Computed values

* CoNi4Al5 (#156): DFT-LDA formation energy -0.21 eV/atom
* B7PSb6 (#119): r²SCAN formation energy 0.27 eV/atom
* Rh2Pt8Sb (#12): r²SCAN formation energy -0.05 eV/atom
* V2Pd (#227): PET-OMat-S (machine-learned potential) formation energy -0.08 eV/atom
* K2P (#166): r2SCAN+rVV10 formation energy -0.41 eV/atom
* Sr2IrCd2 (C2/m): r2SCAN+D3(BJ)-ATM+SOC (remark: doubtful: it includes the strain energy of another functional's geometry) formation energy -0.28 eV/atom
* CsGdHgTe3 (#63): r2SCAN+rVV10 formation energy -1.18 eV/atom
* ScHf(CN2)2N (P21/m): r2SCAN+rVV10 formation energy -1.02 eV/atom
* La3NiZn (#12): r²SCAN formation energy -0.23 eV/atom
* ScSbO4 (#14): DFT-LDA (remark: doubtful: it includes the strain energy of another functional's geometry) formation energy -2.73 eV/atom
* CuSCN (#61): r2SCAN+D3 formation energy 0.15 eV/atom
* cubanite (CuFe2S3) (Pnma): HSEsol formation energy -0.64 eV/atom
* ordered Mg0.25Cd0.25Hg0.25Zn0.25O (#8): MACE-MPA-0 (machine-learned potential) formation energy -1.43 eV/atom
* Na6ZnS4 (P63mc): r²SCAN formation energy -1.25 eV/atom
* Rb3PaNp2Se6 (#12): r2SCAN+rVV10 formation energy -1.71 eV/atom
* Tl3Ce2ZrSe6 (#12): r2SCAN+rVV10 formation energy -1.41 eV/atom
* CsPS3 (#71): GGA-PBEsol formation energy -0.74 eV/atom
* YTi2Rh3 (#123): HSE formation energy -0.98 eV/atom
* Ta2NbSi2 (#127): rMS-RPBEl formation energy -0.55 eV/atom
* SrRh6P4 (#187): r²SCAN formation energy -0.86 eV/atom
* wurtzite ZnS (#186): HSE06+D3 formation energy -0.96 eV/atom [observed: ZnS (cubic, F-43m): formation enthalpy -205.2 kJ/mol (298 K)]
* K-form P4N4Cl8: r2SCAN+rVV10 formation energy -0.77 eV/atom [observed: formation enthalpy -0.7025 eV/atom (combustion calorimetry)]
* K2Os3NbO12 (#5): r²SCAN formation energy -1.64 eV/atom
* TaVMn (Imma): GGA-PBEsol formation energy -0.26 eV/atom
* BiSbS3 (#62): r2SCAN+rVV10 formation energy -0.36 eV/atom
* Ta3Mo5 (#10): r²SCAN formation energy -0.18 eV/atom
* MgLa2HfO6 (#148): r²SCAN formation energy -3.71 eV/atom
* CaAg8Zn4 (I4/mmm): GGA-PBEsol formation energy -0.16 eV/atom
* TaRuBi (F-43m): PET-OMat-S (machine-learned potential) formation energy 0.06 eV/atom
* Ag7Sn (#225): r²SCAN formation energy 0.01 eV/atom
* Rh2VSn (#139): optB86b-vdW formation energy -0.41 eV/atom
* YZnGa3 (#107): vdW-DF3-opt1 formation energy -0.43 eV/atom